Computed values

Task: estimate the r2SCAN result for D022 TaGa3.
Answer: computed band gap with spin-orbit coupling 0.00 eV

Task: estimate the r²SCAN+rVV10 result for C16H20Mo6N6O22Zn (space group P-1, triclinic).
Answer: elastic constant (C44) 26.6 GPa, elastic constant (C55) 15.6 GPa, elastic constant (C66) 17.2 GPa, elastic constant (C14) -3.9 GPa, elastic constant (C15) 1.8 GPa and elastic constant (C16) -7.0 GPa

Q: What does r²SCAN+rVV10 and r²SCAN give for Ag2CdSiTe2Se2 (space group Fmm2, orthorhombic)?
A: The mean electronic permittivity is 8.33.

Q: What does r²SCAN+U give for FePtO4 (space group Cmmm, orthorhombic)?
A: The reflectance (450 nm) is 28 %, the reflectance (550 nm) is 23 %, the reflectance (633 nm) is 21 % and the reflectance (650 nm) is 20 %.